r2SCAN + SOC predicts that Ag4TiSe4 in I-42m (remark: The undoped crystal's own electrons and holes change the coefficient by 10 μV/K or more up to 10¹⁸ per cm³ at 900 K, and the second set's often at heavier doping and lower temperature too. Those values hang on the gap, and on giving electrons and holes the same relaxation time. r2SCAN usually makes a gap too narrow) has an intrinsic Seebeck coefficient at 900 K with DOS scattering of 280 μV/K.
DFT-r2SCAN gives CdRbB3O6 in #15 a rigidity modulus of 13.7 GPa, an elastic modulus (E) of 37.2 GPa, a Poisson ratio of 0.36, a volumetric mass density of 3.61 g cm⁻³, a bulk modulus of 40.8 GPa and a universal anisotropy of 3.9.
r2SCAN+rVV10 gives SnTlAsTe3 in #11 a mean Bader effective charge Q_B of Tl of 0.45 e, a mean Bader effective charge Q_B of Sn of 0.74 e, a mean Bader effective charge Q_B of As of 0.03 e and a mean Bader effective charge Q_B of Te of -0.41 e.
DFT-PBEsol predicts that bismuth oxyselenide (Bi2O2Se) in #139 (remark: without LO-TO splitting) has a highest phonon wavenumber at q = 0 (without LO–TO splitting) of 433 cm^-1.